First-principles data

At the r²SCAN level, MgP2 (Cmce) shows a vibrational entropy (50 K) of 3.9 J/(mol K), a vibrational entropy (100 K) of 18.3 J/(mol K), a vibrational entropy (200 K) of 49.5 J/(mol K), a vibrational entropy (298 K) of 73.8 J/(mol K), a vibrational entropy (600 K) of 122.1 J/(mol K) and a vibrational entropy (1000 K) of 159.6 J/(mol K).
According to LDA, Heusler MgPd2Sb has a lowest optical phonon at the zone centre (negative if imaginary) of 90.55 cm⁻¹, a mean linear thermal expansion coefficient at 300 K of 18.78 10⁻⁶/K, a mean Grüneisen parameter at 300 K of 3.078, a heat capacity at constant pressure at 300 K of 101.64 J/(mol K) and an entropy at 298.15 K of 167.48 J/(mol K).
According to PBEsol+DMFT, Co2P2Sm (I4/mmm) has an electronic heat capacity coefficient γ of 34.925 mJ/(mol K²).
According to PBEsol+DMFT, N2ScTi2 (Immm) has an electronic heat capacity coefficient γ of 7.015 mJ/(mol K²).
In experiments on NaO2 (Fm-3m), the heat capacity is 72.14 J/(mol K) (298 K). According to r²SCAN, marcasite NaO2 has an isochoric heat capacity (50 K) of 15.0 J/(mol K), an isochoric heat capacity (100 K) of 38.7 J/(mol K), an isochoric heat capacity (200 K) of 57.0 J/(mol K), an isochoric heat capacity (298 K) of 62.7 J/(mol K), an isochoric heat capacity (600 K) of 69.6 J/(mol K) and an isochoric heat capacity (1000 K) of 72.6 J/(mol K).
At the PBEsol+DMFT level, Ga2NiSc (Cmcm) shows an electronic heat capacity coefficient γ of 3.436 mJ/(mol K²).
At the PBEsol+DMFT level, AgCu2In2Ni (P3m1) shows an electronic heat capacity coefficient γ of 4.710 mJ/(mol K²).
At the r2SCAN+rVV10 level, NbSe2Cl2 (P-1) shows an isochoric heat capacity (50 K) of 30.5 J/(mol K), an isochoric heat capacity (100 K) of 70.5 J/(mol K), an isochoric heat capacity (200 K) of 105.0 J/(mol K), an isochoric heat capacity (298 K) of 115.0 J/(mol K), an isochoric heat capacity (600 K) of 122.0 J/(mol K) and an isochoric heat capacity (1000 K) of 124.0 J/(mol K).